{"compound": "Pd8Te", "space_group": "I4/mmm", "system": "dilute Sn solute", "method": "r2SCAN", "remark": "it replaces Te; with a chemical potential of -1.25 eV for the replaced atom", "solution energy relative to the elemental solute [eV]": -2.29}
{"compound": "Sc2Sr2Si2O", "space_group": "I4/mmm", "method": "r2SCAN", "stiffness coefficient c11 [GPa]": 146, "stiffness coefficient c12 [GPa]": 54.6, "stiffness coefficient c13 [GPa]": 24.2, "stiffness coefficient c33 [GPa]": 90.7, "stiffness coefficient c44 [GPa]": 39.8, "stiffness coefficient c66 [GPa]": 82.0}
{"compound": "Remeika phase Sn13Rh4Nd3", "method": "r2SCAN", "orbital-resolved DOS at EF for Nd 5d (eV⁻¹ per Nd atom)": 0.40, "orbital-resolved DOS at EF for Rh 4d (eV⁻¹ per Rh atom)": 0.21, "orbital-resolved DOS at EF for Sn 5s (eV⁻¹ per Sn atom)": 0.042, "orbital-resolved DOS at EF for Sn 5p (eV⁻¹ per Sn atom)": 0.25}
{"compound": "Pb4SSeTe2", "space_group": "R-3m", "method": "GW (G0W0@r2SCAN)", "calculated electronic band gap [eV]": 1.03}
{"compound": "AlSiSe", "space_group": "R-3m", "method": "HSE06", "calculated minimum direct energy gap [eV]": 2.35}
{"compound": "As2Te2Se", "space_group": "R-3m", "system": "electrons", "method": "HSE06 + SOC", "Seebeck coefficient at 600 K and a carrier concentration of 1e+18 cm⁻³ [μV/K]": -417, "Seebeck coefficient at 600 K and a carrier concentration of 1e+19 cm⁻³ [μV/K]": -253, "Seebeck coefficient at 600 K and a carrier concentration of 1e+20 cm⁻³ [μV/K]": -149, "Seebeck coefficient at 600 K and a carrier concentration of 1e+21 cm⁻³ [μV/K]": -97}
{"compound": "In2CaO4", "space_group": "Fd-3m", "system": "interstitial hydrogen atom (H(i)), in the growth environment that most promotes this defect", "method": "r2SCAN with HSE06 band edges", "formation energy in the +1 charge state with the Fermi level at the valence band maximum [eV]": -1.45, "formation energy in the 0 charge state with the Fermi level at the valence band maximum [eV]": 2.06, "formation energy in the -1 charge state with the Fermi level at the valence band maximum [eV]": 6.36}
{"compound": "VTaAg6Se8", "space_group": "P-4m2", "method": "r2SCAN+rVV10", "energy separation between the two highest valence bands [eV]": 0.00}
{"compound": "MoLa2O6", "space_group": "I-42m", "method": "r2SCAN shifted to the HSE06 gap", "ordinary index no at 589 nm (E ⊥ c)": 2.02, "nc(589 nm)": 2.06}
{"compound": "Li12MgZn12Ga4Ge16", "space_group": "I-43m", "method": "r2SCAN", "magnetic moment per atom [Bohr magnetons per atom]": 0.00}
{"compound": "TiCu4ZnGa2", "space_group": "P4/mmm", "method": "r2SCAN", "bare plasma frequency ωpl [eV]": 4.91, "√⟨v_F²⟩ [×10⁵ m/s]": 6.10, "electrical resistivity times electron MFP [×10⁻¹⁶ Ω m²]": 13.0, "minimum plasma frequency [eV]": 3.94, "maximum plasma energy ħω_p [eV]": 5.33, "electrical resistivity times electron mean free path (ρ·λ) for transport along the best axis [×10⁻¹⁶ Ω m²]": 11.3}
{"compound": "C12H14N2O3S", "space_group": "P-1", "method": "r2SCAN+rVV10", "distance to the convex hull [meV per atom]": 180, "cohesive energy of the solid [eV per atom]": 4.83, "mass density [g/cm3]": 1.51}
{"compound": "VFeAsO6", "space_group": "P4_2nm", "method": "r2SCAN+U", "bulk-to-shear modulus ratio": 1.90, "speed of sound (longitudinal) [km s⁻¹]": 8.80, "S-wave velocity VS [km s⁻¹]": 4.90, "average speed of sound [km s⁻¹]": 5.45, "Debye temperature [K]": 760, "minimum lattice contribution to the thermal conductivity [W/mK]": 2.3}
{"compound": "HfO glass (atomic ratio Hf:O = 33.3:66.7)", "system": "interstitial boron atom (B(i)), average over sites", "method": "HSE06", "remark": "this method failed its lab check; a learned potential made the glass", "effective electron–electron correlation energy U (charge state +2) [eV]": -1.03}
{"compound": "HfZr2Ni2Pd2As4", "space_group": "Pm", "method": "r2SCAN", "n(Pd 4d) per atom summed over filled states": 9.2, "normalized first moment of the occupied Pd 4d projected density of states about EF [eV]": -3.71, "n(As 4s) per atom summed over filled states": 1.5, "normalized first moment of the occupied As 4s projected density of states about EF [eV]": -12.20, "n(As 4p) per atom summed over filled states": 3.8, "normalized first moment of the occupied As 4p projected density of states about EF [eV]": -4.32}
{"compound": "InPd2Ge", "space_group": "P2_1/m", "method": "r2SCAN", "stiffness coefficient c44 [GPa]": 46.5, "stiffness coefficient c55 [GPa]": 18.0, "stiffness coefficient c66 [GPa]": 54.6, "stiffness coefficient c15 [GPa]": -10.7, "stiffness coefficient c25 [GPa]": -14.7, "stiffness coefficient c35 [GPa]": 0.4}